DFT results

r2SCAN+D3(BJ)+SOC gives Bi1 Li2 Te4 Y1 (No. 10) a unit cell volume (Z = 1) of 229.9 Å³.
PBE gives As1 Ni9 (No. 2) a unit cell volume (10 atoms) of 111.5 Å³.
HSE06 gives La2Cu2Ti3O10 (Cmce) a unit cell volume (Z = 4) of 845.9 Å³.
r2SCAN gives RbSbF6 (R-3) a unit cell volume (hexagonal axes, Z = 3) of 386.9 Å³.
r2SCAN gives Ge1 Os3 P2 Zr3 (No. 189) a unit cell volume (9 atoms) of 142.1 Å³.
Stillinger-Weber (force field) predicts that Cd2 Se1 Te1 (No. 160) has a unit cell volume (hexagonal axes, 12 atoms) of 368.7 Å³ and a volume per atom of 30.73 Å³.
SevenNet-l3i5+D3(BJ) (machine-learned potential) predicts that strontium hexafluorogermanate (No. 149) has a unit cell volume (8 atoms) of 124.5 Å³.
SevenNet-0 (machine-learned potential) gives Ag1 Al2 Co1 Cu1 (No. 63) a unit cell volume of 287.5 Å³, a number of formula units Z of 4 and a volume per atom of 14.37 Å³.
EAM (force field) gives Zr5Ni3 (P-4m2) a unit cell volume (Z = 1) of 145.4 Å³.
r2SCAN gives C2 Ti1 Zr2 (No. 12) a unit cell volume of 291.2 Å³, a number of formula units Z of 4 and a volume per atom of 14.56 Å³.
HISS predicts that In2 Ni1 (No. 225) has a unit cell volume of 231.0 Å³ and a number of formula units Z of 4.
EAM (force field) gives Cu (Fm-3m) a unit cell volume of 47.24 Å³, a number of atoms in the cell of 4 and a volume per atom of 11.81 Å³.
WC gives Ga1 Nb2 (No. 139) a unit cell volume (Z = 2) of 100.7 Å³.
PBE gives HfWSi4 (Amm2) a unit cell volume (12 atoms) of 182.7 Å³.
r2SCAN+rVV10 predicts that Cl6 Fr2 Gd1 Li1 (No. 225) has a unit cell volume (40 atoms) of 1161 Å³.
PBE gives niobium metal (No. 229) a unit cell volume of 36.18 Å³, a number of atoms in the cell of 2 and a volume per atom of 18.09 Å³.
PBE predicts that Cl1 Cs2 K1 (No. 129) has a unit cell volume of 667.6 Å³ and a number of atoms in the cell of 8.
HSE06 predicts that Al2 N5 Sc2 Y1 (No. 139) has a unit cell volume of 221.1 Å³ and a number of atoms in the cell of 20.
PBE predicts that Ga1 In1 O3 (No. 161) has a unit cell volume (hexagonal axes, 30 atoms) of 345.5 Å³.
PET-OMat-S (machine-learned potential) gives RbAgAu2Se2 (C2/m) a unit cell volume (Z = 2) of 392.3 Å³ and a volume per atom of 32.70 Å³.
PET-OMat-S (machine-learned potential) gives Cu5 Ge1 Pt2 (No. 55) a unit cell volume of 212.2 Å³ and a number of atoms in the cell of 16.
r2SCAN predicts that Li5 Mg1 N4 Nb1 (No. 59) has a unit cell volume of 228.6 Å³ and a number of formula units Z of 2.
LDA predicts that hexagonal gallium(II) telluride has a unit cell volume (8 atoms) of 234.8 Å³ and a volume per atom of 29.35 Å³.
MACE-MPA-0 (machine-learned potential) gives Mn1 O3 Pb1 (No. 161) (remark: not the ground state) a unit cell volume (hexagonal axes, 30 atoms) of 373.5 Å³.
PBEsol gives Cd1 Te2 Zn1 (No. 160) a unit cell volume (hexagonal axes) of 369.0 Å³ and a number of atoms in the cell of 12.
r2SCAN gives Ge1 N8 Si3 Zn4 (No. 81) a unit cell volume of 168.2 Å³ and a number of formula units Z of 1.
r2SCAN predicts that Ca1 Rh2 Si2 (No. 139) has a unit cell volume (10 atoms) of 165.9 Å³.
MACE-MPA-0 (machine-learned potential) gives Mg2GeO4 (Imma) a unit cell volume of 598.2 Å³ and a number of formula units Z of 8.
PBEsol gives Cu1 Hg1 Te3 Tl1 (No. 8) a unit cell volume (Z = 2) of 381.9 Å³.
rev-vdW-DF2 gives B1 Ga1 N2 (No. 189) a unit cell volume (Z = 3) of 138.0 Å³ and a volume per atom of 11.50 Å³.
r2SCAN gives Au1 Mg2 Zn1 (No. 123) a unit cell volume of 69.68 Å³ and a number of formula units Z of 1.
SevenNet-l3i5 (machine-learned potential) gives BaHfP2 (C2/m) a unit cell volume (8 atoms) of 200.3 Å³ and a volume per atom of 25.03 Å³.